First-principles data

YCoCuSi2 (space group I-4m2)
functional: DFT (r2SCAN)
Y 4d PDOS at E_F (states/eV/Y atom): 0.41
Co 3d PDOS at E_F (states/eV/Co atom): 0.51
Cu 3d PDOS at E_F (states/eV/Cu atom): 0.077
Si 3p PDOS at E_F (states/eV/Si atom): 0.19

Pnma CaTiO3(100) on Fm-3m GeTe(110)
functional: r²SCAN+rVV10
work of separation: 0.421 J/m²
shortest interfacial contact distance: 1.94 Å
interfacial dipole shift: -0.682 eV

RbNaBr2 (space group R-3m)
functional: r²SCAN+rVV10 shifted to the HSE06 gap
energy at which direct absorption first reaches 1 per micrometre: 5.39 eV
calculated absorption onset energy minus bandgap: 0.02 eV
energy at which direct absorption first reaches 10 per micrometre: 6.17 eV
α_dir(589 nm): 0.00 per μm
photovoltaic efficiency limit of a 0.5 μm film from direct optical transitions: 0.0 %

MgCdGe2As4 (space group I-4)
functional: r²SCAN and r²SCAN+rVV10
remark: signs depend on the cell's orientation
Pockels coefficient r63: -4.63 pm/V
Pockels coefficient r41: -4.42 pm/V
Pockels coefficient r13: 0.11 pm/V
Pockels coefficient r51: 0.10 pm/V

Ag7SbTe6 (space group R3)
functional: r²SCAN+rVV10
shear modulus: 11.3 GPa
Young's modulus of elasticity: 31.1 GPa
Poisson coefficient: 0.37
ρ_calc: 7.45 g/cc
bulk modulus: 40.7 GPa
A_U: 5.0

Cu2In2SeS3 (space group C2)
functional: DFT (r2SCAN)
C46: 0.8 GPa

Ca2AuN (space group R-3m)
functional: MACE-MPA-0 (machine-learned potential)
remark: without LO-TO splitting
highest Γ-point phonon frequency: 366 cm-1

YbPo (space group Fm-3m)
functional: DFT (r2SCAN)
shear modulus: 26 GPa
Young's modulus of elasticity: 63 GPa

LaYIn (space group I4mm)
functional: DFT (r2SCAN)
ε_2^inter(3 eV): 11
ε_2^inter(5 eV): 5.6

BaZrSiO5 (space group C2/c), neutral H interstitial, 32-atom cell
functional: PBEsol+SOC
remark: doubtful: differences from other cells or methods may come from unequal k-meshes, smearings or other settings
maximum site-projected spin moment: 0.287 μ_B

CrTiIrO6 (space group P42nm)
functional: r²SCAN+U
opposite-spin valence band edge below the VBM: 0.08 eV
opposite-spin conduction band edge above the CBM: 1.55 eV

YGe (space group I4_1/amd)
functional: DFT (r2SCAN)
spontaneous magnetization: 0.042 T
degree of spin polarisation at the Fermi energy: 21 %

Hf3ZrS2Se6 (space group Pm), two-dimensional (2D) nanosheet, 1 monolayer
functional: r²SCAN+D3(BJ)
cleavage energy E_cl: 0.34 J/m²

NaCd2Zn2P3 (space group R-3m)
functional: DFT (r2SCAN)
phonon free energy F_ph(50 K): 31 meV/atom
phonon free energy F_ph(100 K): 26 meV/atom
phonon free energy F_ph(200 K): 5 meV/atom
phonon free energy F_ph(298 K): -27 meV/atom
phonon free energy F_ph(600 K): -167 meV/atom
phonon free energy F_ph(1000 K): -412 meV/atom

CaCdOS (space group P6_3mc)
functional: SG4
electron effective mass m*: 0.25 m_e

SrMg2MoN4 (space group Pmn2_1), 600 K
functional: DFT (r2SCAN)
a-axis κ_ph within one 100 nm crystallite: 3.6 W/(m K)
κ_L along b in a single 100 nm grain: 2.0 W/(m K)
intragrain lattice thermal conductivity along c for a grain size of 100 nm: 2.8 W/(m K)

La3ZnAlS7 (space group P6_3)
functional: GW (G₀W₀@r²SCAN)
quasi-particle pole strength at the valence band top: 0.77
Z factor at the conduction band edge: 0.79

AlGa3S4F4 (space group P3m1)
functional: rVV10
C33: 40.94 GPa
C44: 11.51 GPa
highest zone-center phonon frequency of the computed cell: 775.1 cm-1
mixing energy relative to GaSF and AlSF in the P3m1 structure: 0.852 meV/atom
ν_VRH: 0.280

sillenite-type Bi12VO20, 300 K
functional: r²SCAN+U
median phonon mean free path for heat conduction: 18 nm
median heat-carrier speed: 1.6 km/s
median lifetime of the phonons responsible for heat conduction: 9.3 ps

Ta4VMo3 (space group Pmmm)
functional: DFT (r2SCAN)
size of the spin moment per vanadium atom with spin-orbit interaction included: 1.48 μ_B

Lu2TaNbO8 (space group P-1)
functional: HSE06+BSE
remark: doubtful
E_B of the lowest-lying direct exciton: 1.035 eV
n_BSE(589 nm): 2.229

CH2N4 (space group P1)
functional: r²SCAN+rVV10
remark: without LO-TO splitting
highest Γ-point phonon frequency: 3286 cm-1

nevskite (bismuth monoselenide) (space group P-3m1), +1.5% uniaxial strain parallel to [1-100]
functional: GFN1-xTB (tight binding)
energy difference ΔE with respect to the unstrained lattice: 0.941 meV/atom
uniaxial normal stress (compression negative): 0.784 GPa

YbCdPb (space group P-62m)
functional: DFT (r2SCAN)
high-energy cut-off of the phonon spectrum: 17 meV